First-principles data

1. Mg14NiCoO16 [Pmmm, No. 47], at 300 K: r²SCAN+U 100 × F_cubic/F_harmonic at classical thermal displacements 13, four-phonon scattering as a percentage of all scattering of heat-carrying phonons 4
2. CuAl2Cr3S8 [R3m, No. 160], at 300 K: r²SCAN 100 × F_cubic/F_harmonic at classical thermal displacements 16, four-phonon scattering as a percentage of all scattering of heat-carrying phonons 5, percentage of κ_lat carried by phonon coherences 2
3. CrTiVSe4 [Cm, No. 8], at 600 K: r²SCAN 100 × F_cubic/F_harmonic at classical thermal displacements 25, four-phonon scattering as a percentage of all scattering of heat-carrying phonons 7, percentage of κ_lat carried by phonon coherences 6
4. BSF [P21/m, No. 11], at 300 K: r²SCAN+rVV10 100 × F_cubic/F_harmonic at classical thermal displacements 15, four-phonon scattering as a percentage of all scattering of heat-carrying phonons 22, percentage of κ_lat carried by phonon coherences 2
5. Sr2Cu(BO3)2 [C2/m, No. 12], at 300 K: r²SCAN 100 × F_cubic/F_harmonic at classical thermal displacements 14, four-phonon scattering as a percentage of all scattering of heat-carrying phonons 18, percentage of κ_lat carried by phonon coherences 9
6. NaLi2LaP2 [P-3m1, No. 164], at 600 K: r²SCAN 100 × F_cubic/F_harmonic at classical thermal displacements 24, four-phonon scattering as a percentage of all scattering of heat-carrying phonons 12, percentage of κ_lat carried by phonon coherences 14
7. InAsO4 (indium arsenate) [Pnma, No. 62], at 600 K: r²SCAN 100 × F_cubic/F_harmonic at classical thermal displacements 21, four-phonon scattering as a percentage of all scattering of heat-carrying phonons 16, percentage of κ_lat carried by phonon coherences 19
8. CuAl2O4 (copper aluminate) [Cm, No. 8], at 600 K: r²SCAN 100 × F_cubic/F_harmonic at classical thermal displacements 20, four-phonon scattering as a percentage of all scattering of heat-carrying phonons 12